DFT results

PET-OMat-S (machine-learned potential) predicts that In2Zr (I41/amd, tetragonal) has a unit cell volume (Z = 8) of 542.4 Å³. DFT (r2SCAN) gives Au5Sn (C2/m) a conventional cell volume (Z = 2) of 221.3 Å³. DFT (r2SCAN) predicts that BaCuGaP2 (Pnma) has a unit cell volume (Z = 4) of 408.6 Å³. DFT (r2SCAN) gives PbCa3S4 (P4/mmm, tetragonal) a cell volume (Z = 1) of 193.0 Å³ and a volume per atom of 24.13 Å³.